DFT results

DFT-r2SCAN gives Na$_3$BN$_2$ [P2$_1$/c] an ω$_{LO}$,max of 1730 cm^-1.

DFT-r2SCAN gives Ba$_2$LaCu$_5$S$_6$ [C2/m] an ω$_{LO}$,max of 380 cm^-1.

DFT-r2SCAN predicts that SrGe6N8 [Imm2] has an ω$_{LO}$,max of 923 cm^-1.

DFT-r2SCAN predicts that RbClO$_4$ [Pnma] has an ω$_{LO}$,max of 1194 cm^-1.

DFT-r2SCAN gives Ruddlesden–Popper Ba$_3$Zr$_2$O$_7$ an ω$_{LO}$,max of 678 cm^-1.

DFT-r2SCAN predicts that antifluorite Be$_2$C has an ω$_{LO}$,max of 954 cm^-1.

DFT-r2SCAN gives KTaB$_2$O$_6$ [Pmn2$_1$] (remark: has imaginary modes) an ω$_{LO}$,max of 1536 cm^-1.

DFT-r2SCAN gives orthopyroxene ZnSiO$_3$ an ω$_{LO}$,max of 1137 cm^-1.